Computed values

| Compound | Space group | Functional | Remark | Result |
|---|---|---|---|---|
| Fe8Co2Ga | C2/m | r²SCAN | - | net moment 24.93 μB per formula unit |
| Cs8Zn11GeS16 | P1 | r²SCAN | - | net magnetic moment 0.00 μB per formula unit |
| Na2TiCl4 | Pbam | r²SCAN+U+rVV10 | - | net magnetic moment 0.00 μB per formula unit |
| gallium iron oxide (FeGaO3) | P63/mmc | LDA | not the ground state | magnetic moment 4.59 μB per formula unit |
| Ti5V2Re | I4/mmm | r²SCAN | - | net magnetic moment per formula unit 0.00 μB |
| PbHgCl4 | I41/a | HSE06+D3 | - | magnetic moment 0.00 μB per formula unit |
| Ac4Cu3RhO12 | C2/m | r²SCAN | the magnetic order is undecided | net moment per formula unit 2.08 μB |
| orthorhombic EuHfO3 | - | r²SCAN | - | net moment per formula unit 0.00 μB |
| Na2PuBr5 | Cmcm | r²SCAN+rVV10 | - | total magnetic moment per formula unit 5.00 μB |
| TiMn2Mg | P4/mmm | TM | doubtful; another spin order may be lower | magnetic moment 3.71 μB/formula unit |
| Ba3Zn2Ga4 | Cmmm | r²SCAN | - | magnetic moment 0.00 μB/formula unit |
| delafossite AgCrO2 | R-3m | GGA-PBEsol | other calculations of this phase find no net moment | magnetic moment 3.0 μB/formula unit |
| RbBaAuC4 | R3m | r²SCAN | - | magnetic moment 0.00 μB/formula unit |
| Fe6PtPdNi2 | P4mm | BEEF-vdW | another spin order may be lower | magnetic moment per formula unit 18.56 μB |
| WTe2 | Pmn21 | revPBE | it relaxed far from the starting structure | net moment 0.00 μB per formula unit |
| wurtz-stannite Ag2CdGeS4 | - | r²SCAN | - | magnetic moment per formula unit 0.00 μB |
| NbFeB4 | Pbam | r²SCAN | - | net moment per formula unit 0.00 μB |
| YScMnNiIr | Cm | r²SCAN | - | net moment 0.00 μB/formula unit |
| Zr2As4O13F2 | C2 | r²SCAN+rVV10 | - | magnetic moment per formula unit 0.00 μB |
| CoVSe2 | P-4m2 | r²SCAN | - | net magnetic moment 0.00 μB per formula unit |
| MnPd2O6 | P-31m | SCAN | - | magnetic moment 3.00 μB per formula unit |
| Ti8C4H | R-3m | r²SCAN | - | total spin moment 0.00 μB per formula unit |
| Ta2CrCo3Sb3 | Imm2 | GGA-PBE | - | total magnetic moment per formula unit 4.00 μB |
| PtAl3 | Pnma | r²SCAN | - | total magnetic moment per formula unit 0.00 μB |